[DFT-r2SCAN] Al₂ErGe₂ (space group #164): mean atoms-in-molecules (AIM) charge on Er = 1.57 e, mean atoms-in-molecules (AIM) charge on Al = 1.73 e, mean atoms-in-molecules (AIM) charge on Ge = -2.51 e
[DFT-r2SCAN] GaNi₁₂Zn₃ (space group #123): mean atoms-in-molecules (AIM) charge on Ni = -0.12 e, mean atoms-in-molecules (AIM) charge on Zn = 0.32 e, mean atoms-in-molecules (AIM) charge on Ga = 0.46 e
[r2SCAN+rVV10] Li2ThTe3 (space group C2/m): mean atoms-in-molecules (AIM) charge on Li = 0.91 e, mean atoms-in-molecules (AIM) charge on Th = 2.05 e, mean atoms-in-molecules (AIM) charge on Te = -1.29 e
[DFT-r2SCAN] AlCa₄Ga₂ (space group #166): mean atoms-in-molecules (AIM) charge on Ca = 1.27 e, mean atoms-in-molecules (AIM) charge on Ga = -2.05 e, mean atoms-in-molecules (AIM) charge on Al = -0.96 e
[DFT-r2SCAN] AsCuS₂ (space group #33): mean atoms-in-molecules (AIM) charge on Cu = 0.57 e, mean atoms-in-molecules (AIM) charge on As = 0.82 e, mean atoms-in-molecules (AIM) charge on S = -0.70 e
[DFT-r2SCAN] Au₂BiHo₅ (space group #140): mean atoms-in-molecules (AIM) charge on Ho = 1.34 e, mean atoms-in-molecules (AIM) charge on Au = -2.31 e, mean atoms-in-molecules (AIM) charge on Bi = -1.96 e
[DFT-r2SCAN] Sc5RuAu4 (space group P4/mmm): mean atoms-in-molecules (AIM) charge on Sc = 1.62 e, mean atoms-in-molecules (AIM) charge on Ru = -1.70 e, mean atoms-in-molecules (AIM) charge on Au = -1.60 e
[DFT-r2SCAN] SeZn (space group #160): mean atoms-in-molecules (AIM) charge on Zn = 0.83 e, mean atoms-in-molecules (AIM) charge on Se = -0.83 e
[DFT-r2SCAN] K₂O₁₂Ta₃W (space group #166): mean atoms-in-molecules (AIM) charge on K = 0.93 e, mean atoms-in-molecules (AIM) charge on Ta = 3.07 e, mean atoms-in-molecules (AIM) charge on W = 3.22 e, mean atoms-in-molecules (AIM) charge on O = -1.19 e
[r2SCAN+U+rVV10] I₆IrV (space group #162): mean atoms-in-molecules (AIM) charge on Ir = 0.14 e, mean atoms-in-molecules (AIM) charge on V = 1.41 e, mean atoms-in-molecules (AIM) charge on I = -0.26 e
[r2SCAN+rVV10] Ba₂OSe (space group #122): mean atoms-in-molecules (AIM) charge on Ba = 1.44 e, mean atoms-in-molecules (AIM) charge on O = -1.45 e, mean atoms-in-molecules (AIM) charge on Se = -1.43 e
[r2SCAN+rVV10] CuMo₆Te₆ (space group #5): mean atoms-in-molecules (AIM) charge on Cu = 0.23 e, mean atoms-in-molecules (AIM) charge on Mo = 0.47 e, mean atoms-in-molecules (AIM) charge on Te = -0.51 e
[DFT-r2SCAN] Bi₃O₇Rh (space group #20): mean atoms-in-molecules (AIM) charge on Bi = 2.06 e, mean atoms-in-molecules (AIM) charge on Rh = 1.63 e, mean atoms-in-molecules (AIM) charge on O = -1.12 e
[r2SCAN+rVV10] EuGeSe₄Sr (space group #40): mean atoms-in-molecules (AIM) charge on Sr = 1.51 e, mean atoms-in-molecules (AIM) charge on Eu = 1.49 e, mean atoms-in-molecules (AIM) charge on Ge = 1.00 e, mean atoms-in-molecules (AIM) charge on Se = -1.00 e
[DFT-r2SCAN] Al₃Mg₃PdSi₂ (space group #189): mean atoms-in-molecules (AIM) charge on Mg = 1.62 e, mean atoms-in-molecules (AIM) charge on Pd = -3.58 e, mean atoms-in-molecules (AIM) charge on Al = 1.45 e, mean atoms-in-molecules (AIM) charge on Si = -2.80 e
[r2SCAN+U] B₂MnO₁₆S₄ (space group #14): mean atoms-in-molecules (AIM) charge on Mn = 1.70 e, mean atoms-in-molecules (AIM) charge on B = 2.46 e, mean atoms-in-molecules (AIM) charge on S = 4.09 e, mean atoms-in-molecules (AIM) charge on O = -1.44 e
[r2SCAN+rVV10] anti-PbO-type CoSe: mean atoms-in-molecules (AIM) charge on Co = 0.47 e, mean atoms-in-molecules (AIM) charge on Se = -0.47 e
[r2SCAN+rVV10] Ba5Mg2Sb5F (space group Cmcm): mean atoms-in-molecules (AIM) charge on Ba = 1.33 e, mean atoms-in-molecules (AIM) charge on Mg = 1.48 e, mean atoms-in-molecules (AIM) charge on Sb = -1.75 e, mean atoms-in-molecules (AIM) charge on F = -0.88 e
[DFT-r2SCAN] AsPd₄ (space group #114): mean atoms-in-molecules (AIM) charge on Pd = -0.06 e, mean atoms-in-molecules (AIM) charge on As = 0.23 e
[DFT-r2SCAN] Nb₂O₇Ti (space group #1): mean atoms-in-molecules (AIM) charge on Ti = 2.36 e, mean atoms-in-molecules (AIM) charge on Nb = 2.89 e, mean atoms-in-molecules (AIM) charge on O = -1.16 e
[DFT-r2SCAN] Fe2Rh (space group P-3m1): mean atoms-in-molecules (AIM) charge on Fe = 0.39 e, mean atoms-in-molecules (AIM) charge on Rh = -0.78 e
[DFT-r2SCAN] Al₄HfSc₅ (space group #123): mean atoms-in-molecules (AIM) charge on Sc = 1.27 e, mean atoms-in-molecules (AIM) charge on Hf = -0.98 e, mean atoms-in-molecules (AIM) charge on Al = -1.34 e
[DFT-r2SCAN] AgAu₇Ga₂Sb₂ (space group #139): mean atoms-in-molecules (AIM) charge on Ag = 0.27 e, mean atoms-in-molecules (AIM) charge on Au = -0.39 e, mean atoms-in-molecules (AIM) charge on Ga = 0.71 e, mean atoms-in-molecules (AIM) charge on Sb = 0.53 e
[DFT-r2SCAN] Ga₃Mg₂Pt₄ (space group #64): mean atoms-in-molecules (AIM) charge on Mg = 1.64 e, mean atoms-in-molecules (AIM) charge on Pt = -1.31 e, mean atoms-in-molecules (AIM) charge on Ga = 0.65 e